1. RhPt4Cu7 (P-3m1): DFT-r2SCAN computed energy gap including spin-orbit interaction 0.00 eV
2. orthorhombic Co<sub>2</sub>TeO<sub>3</sub>F<sub>2</sub> (Pnma): r2SCAN+U vibrational contribution to the free energy at 50 K 57 meV/atom, vibrational contribution to the free energy at 100 K 55 meV/atom, vibrational contribution to the free energy at 200 K 44 meV/atom, vibrational contribution to the free energy at 298 K 24 meV/atom, vibrational contribution to the free energy at 600 K -73 meV/atom, vibrational contribution to the free energy at 1000 K -259 meV/atom
3. magnesia, B–Ti complex (B<sub>Mg</sub>–Ti<sub>Mg</sub>): DFT-HSE06 (remark: B_Mg–Ti_Mg(-3) can rearrange into a lower defect; B_Mg–Ti_Mg(-3) has rearranged away from the named sites; the host may rearrange around B_Mg–Ti_Mg(-3); some electrons of B_Mg–Ti_Mg(-3) may be the host's own; B_Mg–Ti_Mg can rearrange into a lower defect; some electrons of B_Mg(-2) may be the host's own) pair binding energy for E<sub>F</sub> at the CBM (energy cost of separating the pair) 1.76 eV
4. trigonal AlGa<sub>5</sub>N<sub>2</sub>Sb<sub>4</sub> (P3m1): DFT-r2SCAN (remark: without LO-TO splitting) highest optical phonon frequency at Γ 621 1/cm
5. monoclinic Al<sub>2</sub>FeCa<sub>2</sub>Si<sub>3</sub>O<sub>13</sub> (P2<sub>1</sub>/m): r2SCAN+U shifted to the HSE06 gap refractive index at 589 nm for light polarized at 14° to a 1.82, n (λ = 589 nm, E at 31° to c) 1.90, n(589 nm) at 28° from the b axis 1.97
6. rhombohedral AlInTe<sub>3</sub> (R3m), 2D sheet, number of layers: 2: vdW-DF3-opt1 cleavage energy 0.4 J m-2
7. monoclinic NiZr<sub>4</sub>P<sub>6</sub>O<sub>24</sub> (Pc): r2SCAN+U 3d orbital population per Ni atom (occupied states) 8.2, nickel 3d band centre (filled states only, valence band top at zero) -2.87 eV, 4d orbital population per Zr atom (occupied states) 1.7, zirconium 4d band centre (filled states only, valence band top at zero) -3.86 eV, 3p orbital population per P atom (occupied states) 1.0, phosphorus 3p band centre (filled states only, valence band top at zero) -5.02 eV
8. tetragonal HgCdTe<sub>2</sub> (112) [zincblende (110)]/cubic beryllium selenide (110) stack: r2SCAN+rVV10 work of separation 0.17 J m-2, minimum interfacial distance 2.59 Å, interfacial dipole energy -0.36 eV
9. amorphous Al77P23 oxide: DFT-r2SCAN (remark: a learned potential made the glass) low-frequency dielectric constant 6.863
10. Y2Ni4InSi3 (P-4m2): DFT-r2SCAN principal EFG component V<sub>zz</sub> at the Y site 3.79 ×10²¹ V/m², yttrium electric field gradient (EFG) asymmetry parameter 0.42, principal EFG component V<sub>zz</sub> at the In site -9.69 ×10²¹ V/m², indium electric field gradient (EFG) asymmetry parameter 0.00, In quadrupolar coupling magnitude 181 MHz, highest-frequency In NQR line 30.1 MHz
11. monoclinic ordered Sn<sub>0.5</sub>Ge<sub>1.5</sub>C (Cm): DFT (LDA) (remark: without LO-TO splitting) highest optical phonon frequency at Γ 1026 1/cm
12. hexagonal strontium zirconium oxide (P6<sub>3</sub>/mmc): DFT-r2SCAN shear modulus G 29 GPa, elastic modulus 81 GPa [expt.: SrZrO3 (perovskite, Pnma): Young's modulus = 170 GPa]
13. In2GaAlAs4 (P3m1): M06-SX computed minimum vertical band gap 0.824 eV
14. (10-10)-oriented trigonal Al<sub>2</sub>CuRu<sub>3</sub> surface (P-3m1), 7.3 Å slab: DFT-HSE06 (remark: doubtful: it includes the strain energy of another functional's geometry) surface formation energy 2.1 J m-2
15. Bi3AmS6 (P21/m): r2SCAN+rVV10 volume 25 Å3/atom
16. RbCdCl3 (Pnma), Ag on Cd's site, in the growth that favours it most: r2SCAN+rVV10 with HSE06 band edges E<sub>form</sub> (E<sub>F</sub> at midgap) 0.28 eV